Simulation summary

At the r²SCAN level, Tb₂GeNbN₅ in Cmc2₁, orthorhombic shows an electron DOS mass mde of 0.57 m₀, an effective density of states in the conduction band at 300 K of 1.1e+19 cm^-3, an energy separation between the two lowest conduction bands of 0.89 eV, an effective mass (holes) of 0.92 m₀, a hole density-of-states effective mass of 0.96 m₀ and a hole effective density of states (Nv) at 300 K of 2.4e+19 cm^-3.
According to r²SCAN, RbCu(CO3)2 in R-3 has an electron DOS mass mde of 18 m₀, an effective density of states in the conduction band at 300 K of 2e+21 cm^-3, a gap to the next-higher conduction band in the same spin channel of 0.00 eV, an energy separation to the opposite-spin conduction band minimum of 4.16 eV, an effective mass (holes) of 3.9 m₀ and a hole density-of-states effective mass of 9.3 m₀.
At the r2SCAN+rVV10 level, CsRbAgBi in P2₁/m, monoclinic shows an electron DOS mass mde of 0.24 m₀, an effective density of states in the conduction band at 300 K of 3e+18 cm^-3, an energy separation between the two lowest conduction bands of 0.06 eV, an effective mass (holes) of 3.0 m₀, a hole density-of-states effective mass of 5.6 m₀ and a hole effective density of states (Nv) at 300 K of 3.4e+20 cm^-3.
At the r²SCAN level, Fr₂TeO₂F₄ in C2/m, monoclinic shows an electron DOS mass mde of 0.67 m₀, an effective density of states in the conduction band at 300 K of 1.4e+19 cm^-3, an energy separation between the two lowest conduction bands of 3.01 eV, an effective mass (holes) of 5.1 m₀, a hole density-of-states effective mass of 8.5 m₀ and a hole effective density of states (Nv) at 300 K of 6.2e+20 cm^-3.
According to r²SCAN, NaTlCrO4 in P21/m has an electron DOS mass mde of 6.5 m₀, an effective density of states in the conduction band at 300 K of 4.2e+20 cm^-3, an energy separation between the two lowest conduction bands of 0.00 eV, an effective mass (holes) of 1.6 m₀, a hole density-of-states effective mass of 2.7 m₀ and a hole effective density of states (Nv) at 300 K of 1.1e+20 cm^-3.
According to r2SCAN+U, Ba5Cr3O13 in P21 has an electron DOS mass mde of 16 m₀, an effective density of states in the conduction band at 300 K of 1.6e+21 cm^-3, a gap to the next-higher conduction band in the same spin channel of 0.00 eV, an energy separation to the opposite-spin conduction band minimum of 0.09 eV, an effective mass (holes) of 43 m₀ and a hole density-of-states effective mass of 10 m₀.
At the r2SCAN+rVV10 level, CsTlPdCl4 in Pmmm shows an electron DOS mass mde of 2.0 m₀, an effective density of states in the conduction band at 300 K of 6.9e+19 cm^-3, an energy separation between the two lowest conduction bands of 3.05 eV, an effective mass (holes) of 2.7 m₀, a hole density-of-states effective mass of 3.7 m₀ and a hole effective density of states (Nv) at 300 K of 1.8e+20 cm^-3.
At the r2SCAN+rVV10 level, Cs₂KAuO₂ in P4₂/mnm, tetragonal shows an electron DOS mass mde of 0.97 m₀, an effective density of states in the conduction band at 300 K of 2.4e+19 cm^-3, an energy separation between the two lowest conduction bands of 0.00 eV, an effective mass (holes) of 3.0 m₀, a hole density-of-states effective mass of 2.8 m₀ and a hole effective density of states (Nv) at 300 K of 1.2e+20 cm^-3.
According to r2SCAN+rVV10, Rb2MnCrS4 in Fddd has an electron DOS mass mde of 18 m₀, an effective density of states in the conduction band at 300 K of 1.9e+21 cm^-3, a gap to the next-higher conduction band in the same spin channel of 0.00 eV, an effective mass (holes) of 3.0 m₀, a hole density-of-states effective mass of 2.7 m₀ and a hole effective density of states (Nv) at 300 K of 1.1e+20 cm^-3.
At the r2SCAN+rVV10 level, Rb₂KPaS₄ in P2/m, monoclinic shows an electron DOS mass mde of 17 m₀, an effective density of states in the conduction band at 300 K of 1.7e+21 cm^-3, an energy separation between the two lowest conduction bands of 0.01 eV, an effective mass (holes) of 1.4 m₀, a hole density-of-states effective mass of 1.4 m₀ and a hole effective density of states (Nv) at 300 K of 4e+19 cm^-3.
At the r2SCAN+U level, V₃O₅F in Amm2, orthorhombic shows an electron DOS mass mde of 2.1 m₀, an effective density of states in the conduction band at 300 K of 7.7e+19 cm^-3, a gap to the next-higher conduction band in the same spin channel of 0.00 eV, an energy separation to the opposite-spin conduction band minimum of 1.07 eV, an effective mass (holes) of 2.1 m₀ and a hole density-of-states effective mass of 3.3 m₀.
According to r2SCAN+rVV10, Y₂S₃ in C2/c, monoclinic has an electron DOS mass mde of 1.5 m₀, an effective density of states in the conduction band at 300 K of 4.7e+19 cm^-3, an energy separation between the two lowest conduction bands of 0.32 eV, an effective mass (holes) of 1.4 m₀, a hole density-of-states effective mass of 2.1 m₀ and a hole effective density of states (Nv) at 300 K of 7.6e+19 cm^-3.
At the r2SCAN+U+rVV10 level, Tl₂VBr₅ in Cmcm, orthorhombic shows an electron DOS mass mde of 15 m₀, an effective density of states in the conduction band at 300 K of 1.5e+21 cm^-3, a gap to the next-higher conduction band in the same spin channel of 0.00 eV, an effective mass (holes) of 2.3 m₀, a hole density-of-states effective mass of 2.8 m₀ and a hole effective density of states (Nv) at 300 K of 1.2e+20 cm^-3.
At the r2SCAN+rVV10 level, K₂GeTeS₂ in C2/m, monoclinic shows an electron DOS mass mde of 0.95 m₀, an effective density of states in the conduction band at 300 K of 2.3e+19 cm^-3, an energy separation between the two lowest conduction bands of 0.80 eV, an effective mass (holes) of 1.2 m₀, a hole density-of-states effective mass of 1.2 m₀ and a hole effective density of states (Nv) at 300 K of 3.2e+19 cm^-3.
At the r²SCAN level, SrCuCrS₃ in P2₁/m, monoclinic shows an electron DOS mass mde of 6.4 m₀, an effective density of states in the conduction band at 300 K of 4e+20 cm^-3, a gap to the next-higher conduction band in the same spin channel of 0.00 eV, an effective mass (holes) of 1.2 m₀, a hole density-of-states effective mass of 3.2 m₀ and a hole effective density of states (Nv) at 300 K of 1.4e+20 cm^-3.
At the r²SCAN level, PrTmS₃ in P2₁/m, monoclinic shows an electron DOS mass mde of 0.44 m₀, an effective density of states in the conduction band at 300 K of 7.4e+18 cm^-3, an energy separation between the two lowest conduction bands of 0.21 eV, an effective mass (holes) of 0.80 m₀, a hole density-of-states effective mass of 0.83 m₀ and a hole effective density of states (Nv) at 300 K of 1.9e+19 cm^-3.
According to r²SCAN, ScNbCo2Sb2 in Pmn21 has an electron DOS mass mde of 2.7 m₀, an effective density of states in the conduction band at 300 K of 1.1e+20 cm^-3, an energy separation between the two lowest conduction bands of 0.00 eV, an effective mass (holes) of 1.2 m₀, a hole density-of-states effective mass of 2.3 m₀ and a hole effective density of states (Nv) at 300 K of 8.9e+19 cm^-3.
At the r²SCAN level, Na3CeSb2S6 in C2/m shows an electron DOS mass mde of 2.7 m₀, an effective density of states in the conduction band at 300 K of 1.1e+20 cm^-3, a gap to the next-higher conduction band in the same spin channel of 0.08 eV, an energy separation to the opposite-spin conduction band minimum of 0.05 eV, a hole density-of-states effective mass of 23 m₀ and a hole effective density of states (Nv) at 300 K of 2.9e+21 cm^-3.
At the r²SCAN level, Ag₂Se₂O₇ in C2/m, monoclinic shows an electron DOS mass mde of 0.42 m₀, an effective density of states in the conduction band at 300 K of 6.9e+18 cm^-3, an energy separation between the two lowest conduction bands of 3.14 eV, an effective mass (holes) of 1.6 m₀, a hole density-of-states effective mass of 4.4 m₀ and a hole effective density of states (Nv) at 300 K of 2.4e+20 cm^-3.
At the r²SCAN level, CsAg2GaF6 in R-3 shows an electron DOS mass mde of 0.49 m₀, an effective density of states in the conduction band at 300 K of 8.6e+18 cm^-3, an energy separation between the two lowest conduction bands of 3.22 eV, an effective mass (holes) of 28 m₀, a hole density-of-states effective mass of 35 m₀ and a hole effective density of states (Nv) at 300 K of 5.1e+21 cm^-3.
At the r²SCAN level, InV₃O₉ in C2/c, monoclinic shows an electron DOS mass mde of 5.2 m₀, an effective density of states in the conduction band at 300 K of 3e+20 cm^-3, an energy separation between the two lowest conduction bands of 0.07 eV, an effective mass (holes) of 11 m₀, a hole density-of-states effective mass of 12 m₀ and a hole effective density of states (Nv) at 300 K of 1e+21 cm^-3.
According to r2SCAN+rVV10, C₁₀H₁₀BaO₈S₂ in C2/c, monoclinic has an electron DOS mass mde of 8.8 m₀, an effective density of states in the conduction band at 300 K of 6.5e+20 cm^-3, an energy separation between the two lowest conduction bands of 0.00 eV, an effective mass (holes) of 5.9 m₀, a hole density-of-states effective mass of 11 m₀ and a hole effective density of states (Nv) at 300 K of 9.4e+20 cm^-3.
According to r2SCAN+U, La2NiRuO6 in P21/c has an electron DOS mass mde of 1.2 m₀, an effective density of states in the conduction band at 300 K of 3.5e+19 cm^-3, a gap to the next-higher conduction band in the same spin channel of 0.11 eV, an energy separation to the opposite-spin conduction band minimum of 1.28 eV, an effective mass (holes) of 3.6 m₀ and a hole density-of-states effective mass of 2.9 m₀.
At the r2SCAN+rVV10 level, Ba₃AsOCl in P2₁/m, monoclinic shows an electron DOS mass mde of 1.1 m₀, an effective density of states in the conduction band at 300 K of 2.9e+19 cm^-3, an energy separation between the two lowest conduction bands of 0.18 eV, an effective mass (holes) of 2.0 m₀, a hole density-of-states effective mass of 4.1 m₀ and a hole effective density of states (Nv) at 300 K of 2.1e+20 cm^-3.